crystal; symmetry; case; theory; remark; defect formation energy [eV]
intermetallic Pd4Au3In2; C2/m, no. 12; neutral In vacancy (VIn), 36 atoms per supercell, pure elements as reference; HSE06 hybrid DFT; doubtful: it includes the strain energy of another functional's geometry; 2.98
cooperite (platinum(II) sulfide); -; neutral Pt vacancy (VPt), Pt-rich chemical potentials, 32 atoms per supercell, biaxial ε_∥ = +1.5% in (001); WC; doubtful: it includes the strain energy of another functional's geometry; 2.18
intermetallic SrNiGa3; I4mm, no. 107; neutral Ga vacancy (VGa) (5-fold site), 25 atoms per supercell, pure elements as reference; r2SCAN meta-GGA; -; 1.39
LaRh6Si3Sb; P-6m2, no. 187; neutral Rh vacancy (VRh) (4-fold site), 33 atoms per supercell, pure elements as reference; HSE06 hybrid DFT; doubtful: it includes the strain energy of another functional's geometry; 1.58
cubic BaSnO3; Pm-3m; neutral Cu interstitial, 40-atom cell, from the pure elements; AM05; doubtful: it includes the strain energy of another functional's geometry; 4.19
CaMgIn; P31m; neutral Ar interstitial, 27-atom cell, from the pure elements; r2SCAN meta-GGA; -; 3.62
Ti2Mo2S5Se3; P3m1, no. 156; neutral Mo vacancy (VMo) (next to 3 S and 3 Se), 36 atoms per supercell, pure elements as reference; MACE-MPA-0 (machine-learned potential); doubtful: it includes the strain energy of another functional's geometry; 4.35
Hf2Pt2S3Se5; P3m1; neutral Pt vacancy (next to 6 Se), 48-atom cell, from the pure elements; rVV10; -; 3.05
yttrium scandium aluminum nitride YSc4AlN6; C2/m, no. 12; neutral N vacancy (VN) (site 1 of 4), 36 atoms per supercell, pure elements as reference; DFT (PBEsol); -; 3.15
ZrRh6Ge4; P-6m2; neutral Ge vacancy (9-fold site), 33-atom cell, from the pure elements; r2SCAN meta-GGA; doubtful; 3.29
sodium magnesium iridium hydride NaMgIrH6; F-43m, no. 216; neutral Na-on-Mg antisite defect (NaMg), 36 atoms per supercell, pure elements as reference; PET-OMat-S (machine-learned potential); -; 0.47
ZnMoTeO6; P2_12_12, no. 18; neutral Te vacancy (VTe), tellurium chemical potential at its upper limit; r2SCAN+rVV10; -; 6.20
Ga5AlAsSb5; P3m1; neutral Ga vacancy (site 2 of 5), 36-atom cell, from the pure elements; r2SCAN meta-GGA; doubtful; 2.29
K2CeMnO4; P2/c; neutral Mn vacancy, Mn-rich; r2SCAN+U; -; 2.91
Ta2WSe2Te4; P3m1, no. 156; neutral Ta vacancy (VTa) (site 2 of 2), 36 atoms per supercell, pure elements as reference; HSE06 hybrid DFT; doubtful: it includes the strain energy of another functional's geometry; 2.04
Ti8C4N3O; R-3m, no. 166; neutral Ti vacancy (VTi) (next to 3 C and 3 N), 32 atoms per supercell, pure elements as reference; r2SCAN meta-GGA; -; 6.04
NiAs-type titanium arsenide; -; neutral Ti vacancy (VTi), titanium chemical potential at its upper limit; r2SCAN meta-GGA; -; 2.36
Sr2MnSi2O7 melilite; -; neutral interstitial Cu (Cu(i)), 48 atoms per supercell, pure elements as reference; HSE06 hybrid DFT; -; 3.41
yttrium gold silicide YAuSi; P6_3mc, no. 186; neutral Au vacancy (VAu), 24 atoms per supercell, pure elements as reference; WC; doubtful: it includes the strain energy of another functional's geometry; 2.20
LaFe4Sb12; Im-3; neutral Fe vacancy, Fe-rich; r2SCAN meta-GGA; -; 1.28
cobalt palladium arsenide CoPd5As; P4/mmm, no. 123; neutral Pd vacancy (VPd) (12-fold site), 28 atoms per supercell, pure elements as reference; DFT (PBEsol); -; 1.79
Heusler Co2HfSn; Fm-3m; neutral Sn vacancy, Sn-rich; r2SCAN meta-GGA; ends as Co on Sn's site beside a vacancy of Co; 2.24
lithium nickel aluminum bromide LiNiAlBr6; C2, no. 5; neutral Al vacancy (VAl), aluminum chemical potential at its upper limit; r2SCAN meta-GGA; -; 6.95
Bi4GeTe7; P-3m1; neutral Ge vacancy, Ge-rich; r2SCAN+rVV10; -; 0.54
Nb2GaC MAX phase; P63/mmc; neutral Nb vacancy, Nb-rich; r2SCAN meta-GGA; -; 3.42
Zn7S6Te; R3m; neutral S vacancy (site 3 of 6), 42-atom cell, from the pure elements; DFT (PBEsol); -; 3.81
intermetallic AuSn; Cmcm, no. 63; neutral Sn vacancy (VSn), tin chemical potential at its upper limit; r2SCAN meta-GGA; -; 0.50
zinc metavanadate; Amm2, no. 38; neutral Zn-on-vanadium antisite defect (Zn(V)) (7-fold site), 36 atoms per supercell, pure elements as reference; r2SCAN+D3(BJ)-ATM; -; 9.59
intermetallic Ba4Mg2RhCu; P-6m2, no. 187; neutral Mg vacancy (VMg) (next to 3 Rh), 32 atoms per supercell, pure elements as reference; DFT (PBEsol); doubtful; 0.78
beryllium cadmium zinc sulfide BeCdZn2S4; R3m, no. 160; neutral Zn-on-Be antisite defect (ZnBe), 32 atoms per supercell, pure elements as reference; SevenNet-l3i5 (machine-learned potential); -; 0.09
Al6PAs3Sb2; P3m1, no. 156; neutral P vacancy (VP), 48 atoms per supercell, pure elements as reference; MACE-MPA-0 (machine-learned potential); -; 2.90
h-lithium manganese borate; -; neutral O vacancy (VO) (site 3 of 3), 36 atoms per supercell, pure elements as reference; DFT (PBEsol); not the ground state; 6.03